Calculated properties

Crystal & Space group & Theory & Remark & Result \\
\hline
monoclinic CsRbH₂Br₂Cl₂ & C2, no. 5 & r2SCAN & - & unit-cell volume 495.6 Å³; number of formula units Z 2 \\
orthorhombic Zr₄Ti₃SnO₁₆ & Pmm2, no. 25 & HSE06 & - & conventional cell volume (Z = 1) 282.6 Å³ \\
monoclinic Sr₂In₃Sn & Cm, no. 8 & BEEF-vdW & - & cell volume V (12 atoms) 383.2 Å³; volume per atom 31.93 Å³ \\
tetragonal Ni₁₂AlBi₃ & P4/mmm, no. 123 & SevenNet-0 (machine-learned potential) & - & conventional cell volume (16 atoms) 212.0 Å³; volume per atom 13.25 Å³ \\
L12 YPt₃ & Pm3̄m, no. 221 & rev-vdW-DF2 & - & volume of the conventional unit cell (4 atoms) 69.12 Å³ \\
orthorhombic Sr₂CuGeSi₂ & Fmmm, no. 69 & r2SCAN+rVV10 & - & unit cell volume 1092 Å³; number of atoms in the cell 48 \\
O1-cobalt(IV) oxide & - & r2SCAN+U+rVV10 & - & cell volume 29.55 Å³; number of atoms in the cell 3; volume per atom 9.850 Å³ \\
hexagonal SiSn & P6₃/mmc, no. 194 & GFN1-xTB (tight binding) & doubtful: it relaxed to a cell whose proportions differ from the given one's by over 8% & volume of the unit cell 75.39 Å³; number of formula units Z 2 \\
monoclinic Y₂TiSiO₇ & Cm, no. 8 & PBEsol & - & unit cell volume (22 atoms) 302.2 Å³; volume per atom 13.74 Å³ \\
trigonal TlInRuH₆ & P312, no. 149 & optB88-vdW & - & cell volume V 115.4 Å³; number of atoms in the cell 9 \\
Co6Fe4NiPt & Fmm2 & SevenNet-l3i5 (machine-learned potential) & - & unit cell volume (48 atoms) 549.3 Å³ \\
monoclinic NaV₄O₅ & Cm, no. 8 & r2SCAN+U & - & unit-cell volume 414.0 Å³; number of atoms in the cell 40; volume per atom 10.35 Å³ \\
trigonal CaAlSiH & P3m1, no. 156 & PBEsol & - & cell volume (4 atoms) 67.06 Å³ \\
monoclinic Pb₂PtI₆ & P2₁/c, no. 14 & r2SCAN+rVV10 & - & unit cell volume 647.5 Å³; number of formula units Z 2 \\
tetragonal PdNiSi₂ & P4mm, no. 99 & PET-OMat-S (machine-learned potential) & - & unit cell volume 52.10 Å³; number of formula units Z 1 \\
tetragonal VFe₅Al₄ & P4/mmm, no. 123 & LDA & - & unit cell volume 110.8 Å³; number of atoms in the cell 10 \\
monoclinic SrCaSn₃O₈ & Cm, no. 8 & rigid-ion Morse (force field) & - & conventional cell volume 378.0 Å³; number of atoms in the cell 26 \\
monoclinic AgBiO₂ & P2₁/m, no. 11 & optB86b-vdW & - & unit cell volume (Z = 2) 142.8 Å³ \\
Cs2NaAs & P63/mmc & r2SCAN & - & unit cell volume 325.3 Å³; number of atoms in the cell 8 \\
orthorhombic ordered In₀.₅GaSc₀.₅YN₃ & Amm2, no. 38 & PBEsol & - & cell volume V 336.0 Å³; number of atoms in the cell 24; volume per atom 14.00 Å³ \\
monoclinic CsRbGe₂Br₆ & Pm, no. 6 & r2SCAN & - & unit cell volume 375.4 Å³; number of formula units Z 1 \\
Al3GaP4 & P-43m & PBE & - & volume of the conventional unit cell (8 atoms) 166.9 Å³; volume per atom 20.86 Å³ \\
orthorhombic RbFeU₂S₄ & Cmcm, no. 63 & r2SCAN & - & volume of the conventional unit cell 770.6 Å³; number of formula units Z 4; volume per atom 24.08 Å³ \\
tetragonal LuZrBi & P4/nmm, no. 129 & r2SCAN & - & unit cell volume (6 atoms) 153.9 Å³ \\
orthorhombic Cd₅STe₄ & Imm2, no. 44 & PET-MAD-S 1.6 (machine-learned potential) & - & cell volume 660.4 Å³; number of formula units Z 2; volume per atom 33.02 Å³ \\
monoclinic ordered Ba₀.₆Sr₀.₄TiO₃ & C2/m, no. 12 & RPBE & - & conventional cell volume (50 atoms) 651.0 Å³ \\
HfTiN2Br2 & P2/m & MACE-MPA-0+D3(BJ) (machine-learned potential) & - & conventional cell volume 213.3 Å³; number of formula units Z 2 \\
monoclinic NaPb₂NpBr₈ & P2/m, no. 10 & r2SCAN+rVV10 & - & volume of the conventional unit cell (Z = 1) 416.3 Å³ \\
trigonal AlB₂As₃ & P3m1, no. 156 & PBE+D3(BJ) & - & conventional cell volume (12 atoms) 193.4 Å³ \\
SrSnSb2O8 & C2/m & r2SCAN & - & volume of the unit cell 364.3 Å³; number of formula units Z 2 \\
Pt4PdNi7 & P-1 & PBEsol & - & conventional cell volume (Z = 1) 149.4 Å³; volume per atom 12.45 Å³ \\
tetragonal KPN₂ & I4̄2d, no. 122 & r2SCAN & - & unit cell volume (16 atoms) 197.9 Å³ \\